Simulation summary

1. ZrWC (P3m1): PBEsol unit-cell volume (Z = 1) 42.33 Å³
2. Co3Ni (Imm2, no. 44): r2SCAN unit-cell volume 85.04 Å³, number of atoms in the cell 8
3. BrMoTe4 (P-1, no. 2): PET-OMat-S+D3(BJ) (machine-learned potential) unit-cell volume (Z = 2) 345.4 Å³, volume per atom 28.78 Å³
4. LuO8ScTa2 (P2, no. 3): MACE-MPA-0 (machine-learned potential) unit-cell volume (12 atoms) 147.9 Å³
5. Ni3Pt2Rh (P2/m, no. 10): r2SCAN unit-cell volume 77.46 Å³, number of formula units Z 1, volume per atom 12.91 Å³
6. Mo4RuSi3 (I4/mcm, no. 140): r2SCAN unit-cell volume 449.0 Å³, number of formula units Z 4, volume per atom 14.03 Å³
7. Ge32PdSc15 (Cm, no. 8): r2SCAN unit-cell volume (Z = 2) 1764 Å³, volume per atom 18.37 Å³
8. PdPt5Yb2 (I4/mmm, no. 139): PET-OMat-S (machine-learned potential) unit-cell volume 272.0 Å³, number of formula units Z 2, volume per atom 17.00 Å³
9. CuIMgP (Pmm2, no. 25): PBEsol unit-cell volume 100.3 Å³, number of atoms in the cell 4, volume per atom 25.08 Å³
10. YIn2AlAs4 (I4/mmm): PBEsol unit-cell volume (16 atoms) 354.0 Å³
11. SrScSn2Si2 (Amm2): PET-OMat-S (machine-learned potential) unit-cell volume 286.0 Å³, number of formula units Z 2
12. BiDyRh (F-43m, no. 216): r2SCAN unit-cell volume (12 atoms) 289.8 Å³, volume per atom 24.15 Å³
13. Ag2In (P63/mmc, no. 194): PBE unit-cell volume (6 atoms) 118.8 Å³
14. Ba2BiO6Sc (Fm-3m, no. 225): r2SCAN unit-cell volume (Z = 4) 589.2 Å³
15. AlIrLa (Pnma, no. 62): PBE unit-cell volume (12 atoms) 254.5 Å³, volume per atom 21.21 Å³
16. Rh2Sr2Zn (Immm, no. 71): r2SCAN unit-cell volume 224.2 Å³, number of atoms in the cell 10, volume per atom 22.42 Å³